We ran GGA-PBEsol on CrInTe₄ [P2/m] and found that its unit cell volume is 163.1 Å³ and its number of formula units Z is 1.
We ran r²SCAN on barium hexafluorotitanate [R-3m] and found that its unit cell volume (hexagonal axes) is 343.2 Å³ and its number of formula units Z is 3.
When orthorhombic SrCuO₂ is calculated with WC, the unit cell volume (Z = 4) is 224.7 Å³ and the volume per atom is 14.05 Å³.
We ran r²SCAN on ScCuSi₂ [P4/nmm] and found that its unit cell volume is 124.1 Å³ and its number of atoms in the cell is 8.
When LaY₂In [P4/mmm] is calculated with r2SCAN+D3(BJ)-ATM, the unit cell volume is 121.9 Å³, the number of atoms in the cell is 4 and the volume per atom is 30.47 Å³.
We ran r²SCAN on MgRhPdAl [F-43m] and found that its unit cell volume (16 atoms) is 227.4 Å³ and its volume per atom is 14.21 Å³.
We ran vdW-DF-cx on TaHfSe₄ [P-6m2] and found that its unit cell volume is 134.0 Å³, its number of formula units Z is 1 and its volume per atom is 22.34 Å³.
When Hf₃TiO₈ [P-4m2] is calculated with CHGNet 0.3.0 (machine-learned potential), the unit cell volume is 132.7 Å³ and the number of formula units Z is 1.